ordered Sn0.5Ge0.5O2 (No. 65) was studied in PBEsol, where its unit cell volume (12 atoms) equals 129.6 Å³ and its volume per atom equals 10.80 Å³. Within PET-OMAD-S (machine-learned potential), In2BAs3 (No. 156) is found to have a conventional cell volume (Z = 1) of 139.3 Å³. Within rev-vdW-DF2, BiTeSe4 (No. 10) is found to have a conventional cell volume (Z = 1) of 165.5 Å³. TiYSi (No. 129) was studied in PBE, where its unit cell volume equals 123.5 Å³ and its number of atoms in the cell equals 6. Within AM05, rock-salt MgO is found to have a unit cell volume (8 atoms) of 76.61 Å³. Within r2SCAN+D3(BJ), ordered Ti0.5Zr0.5Se2 (No. 164) is found to have a unit cell volume of 142.0 Å³, a number of atoms in the cell of 6 and a volume per atom of 23.67 Å³. Cd3V (No. 139) was studied in r²SCAN, where its unit-cell volume equals 158.8 Å³ and its number of atoms in the cell equals 8. Within optPBE-vdW, PbAu6Ti (No. 12) is found to have a volume of the conventional unit cell of 319.6 Å³ and a number of atoms in the cell of 16. Within r2SCAN+D3(BJ), La2GeI2 (No. 166) is found to have a volume of the unit cell (hexagonal axes, 15 atoms) of 565.3 Å³. Within PET-OMat-S (machine-learned potential), RuTaP (No. 216) is found to have a unit-cell volume (Z = 4) of 201.3 Å³. Within PET-OMAD-S (machine-learned potential), Cd8S6TeSe (Pm) is found to have a cell volume V of 419.3 Å³ and a number of formula units Z of 1. NiIr2ScB (No. 123) was studied in HSEsol, where its volume of the unit cell (5 atoms) equals 64.21 Å³. TiCaGeO5 (No. 9) was studied in r²SCAN, where its unit cell volume (Z = 4) equals 387.5 Å³. AlTlPAs (No. 115) was studied in r²SCAN, where its volume of the unit cell equals 199.8 Å³ and its number of formula units Z equals 2. Bi2SiS4 (No. 166) was studied in HSE06+D3, where its conventional cell volume (hexagonal axes) equals 471.4 Å³ and its number of formula units Z equals 3. SrLa3P4 (P2/c) was studied in r2SCAN+rVV10, where its cell volume V (Z = 2) equals 448.5 Å³.